HSE06 gives Rb2NaWF6 [Fm-3m] a calculated VBM–CBM gap of 3.22 eV.
r²SCAN gives La₂PdSn₃ [#25] a calculated VBM–CBM gap of 0.00 eV.
r2SCAN+D3(BJ) predicts that Ti10B5CSi4 [Pm] (+0.5% uniaxial strain along [100]) has a calculated VBM–CBM gap of 0.00 eV.
PBEsol gives HfRh₂Ni [#123] a calculated VBM–CBM gap of 0.00 eV.
r²SCAN gives YMn₃B₂ [#191] a calculated VBM–CBM gap of 0.00 eV.
revTPSS gives MgGa₂Te₄ [#39] a calculated VBM–CBM gap of 1.11 eV.
SOGGA11 predicts that In₄Ga₃P₆Sb [#160] has a calculated VBM–CBM gap of 0.00 eV.
HSE06 predicts that FrCoTaO₂F₄ [#5] has a calculated VBM–CBM gap of 4.45 eV.
HSE06 gives a random mixed crystal of YV₀.₃₇₅Ti₀.₆₂₅O₃ [#62] a calculated VBM–CBM gap of 0.95 eV.
In the lab, unstrained ZnS (2H, P63mc) shows a band gap of 3.91 eV (2 K, gap at Gamma). PBEsol+D3 gives wurtzite ZnS [#186] ((101̄0)-plane biaxial strain: -1%) a calculated VBM–CBM gap of 2.59 eV.
HSE06 gives RbTlB₂Cl₈ [#147] a calculated VBM–CBM gap of 6.24 eV.
evGW@r2SCAN predicts that K₂TlPO₄ [#44] has a calculated VBM–CBM gap of 6.49 eV.
HSE06 gives Ba₂Sr₆MnTi₇O₂₄ [#35] a calculated VBM–CBM gap of 3.16 eV.
r2SCAN+U predicts that Ba₂NiRhO₆ [#225] has a calculated VBM–CBM gap of 0.52 eV.
r²SCAN predicts that TiRh₃Al₂ [#123] has a calculated VBM–CBM gap of 0.00 eV.
HSE06 predicts that Ba₂LaCrO₆ [#12] has a calculated VBM–CBM gap of 1.77 eV.
r2SCAN+rVV10 gives CuTa₂F₁₂ [#2] a calculated VBM–CBM gap of 1.42 eV.
r²SCAN gives the (112̄0) face of TaTi₂O₆ [#162] (thickness t = 7.4 Å) a calculated VBM–CBM gap of 0.00 eV.
HSE06 predicts that (NH4)2MoCl6 [C2/m] has a calculated VBM–CBM gap of 1.43 eV.
HSE06 gives KCuGeP2 [I-4m2] a calculated VBM–CBM gap of 0.00 eV.
HSE06 gives ZnSn₄ [#139] a calculated VBM–CBM gap of 0.00 eV.
HSEsol predicts that Ge2AlTaO6 [R-3] (R-3 order with 100% unlike pairs) has a calculated VBM–CBM gap of 3.05 eV.
r²SCAN gives Sc2MgCu [P4/mmm] a calculated VBM–CBM gap of 0.00 eV.
HSE06 gives the (112̄0) face of RbPbTlBr₆ [#149] (thickness t = 7.5 Å) a calculated VBM–CBM gap of 2.91 eV.
DD-r2SCANH with spin-orbit coupling gives BaSn₂F₆·H₂O [#2] a calculated VBM–CBM gap of 6.90 eV.
HISS gives Mn3Pb [P63/mmc] a calculated VBM–CBM gap of 0.00 eV.
r²SCAN gives Ca₂NiRhGe₄ [#38] a calculated VBM–CBM gap of 0.00 eV.
LDA predicts that Y₆S₃Te₂Se₄ [#1] has a calculated VBM–CBM gap of 1.67 eV.
HSE06 predicts that Tl2NiPdCl6 [Fm-3m] has a calculated VBM–CBM gap of 1.62 eV.
HSEsol gives UIr₂Ge₂ [#139] (remark: not the ground state) a calculated VBM–CBM gap of 0.00 eV.
HSE06 predicts that CaLaCuS₃ [#62] has a calculated VBM–CBM gap of 1.93 eV.
HSE06 gives Pr(NH₂SO₃)₃·2H₂O [#2] (remark: 4f levels left out) a calculated VBM–CBM gap of 7.43 eV.